{"formula": "Hf4Fe3Pt intermetallic", "sg": "P4/mmm", "xc": "HSE12s", "volume of the unit cell (8 atoms) [Å³]": 130.0, "volume per atom [Å³]": 16.25}
{"formula": "PtGeNiSi3", "sg": "Pm", "xc": "DFT (r2SCAN)", "volume of the unit cell [Å³]": 181.4, "number of formula units Z": 2}
{"formula": "GaVO4", "sg": "P2/c", "xc": "MACE-MPA-0 (machine-learned potential)", "volume of the unit cell (12 atoms) [Å³]": 121.6}
{"formula": "Br1 Cd1 I5 In1 Tl1", "sg": "P1", "xc": "MACE-MPA-0 (machine-learned potential)", "volume of the unit cell [Å³]": 389.9, "number of formula units Z": 1}
{"formula": "Au3In4 intermetallic", "sg": "I4/mmm", "xc": "DFT-PBEsol", "volume of the unit cell [Å³]": 293.1, "number of atoms in the cell": 14, "volume per atom [Å³]": 20.94}
{"formula": "V3B4 (vanadium boride)", "sg": "Immm", "xc": "hybrid DFT (HSE06)", "volume of the unit cell (14 atoms) [Å³]": 116.0}
{"formula": "CaLa3Sn12", "sg": "P4/mmm", "xc": "DFT (r2SCAN)", "volume of the unit cell (16 atoms) [Å³]": 438.1, "volume per atom [Å³]": 27.38}
{"formula": "WO2 (tungsten dioxide)", "sg": "Fm-3m", "xc": "PBE+D3(BJ)", "volume of the unit cell (12 atoms) [Å³]": 119.3}
{"formula": "Cr2SiO7", "sg": "P1", "xc": "r2SCAN+U", "volume of the unit cell (10 atoms) [Å³]": 120.0, "volume per atom [Å³]": 12.00}
{"formula": "Na2MgC2O6", "sg": "R-3m", "xc": "MACE-MPA-0 (machine-learned potential)", "volume of the unit cell (hexagonal axes, Z = 3) [Å³]": 369.4, "volume per atom [Å³]": 11.19}
{"formula": "Ba2Pd7ZnP3", "sg": "I-4m2", "xc": "DFT (r2SCAN)", "volume of the unit cell (Z = 2) [Å³]": 482.6}
{"formula": "alpha-bismuth triborate", "sg": "C2", "xc": "vdW-DF3-opt2", "volume of the unit cell (20 atoms) [Å³]": 221.8}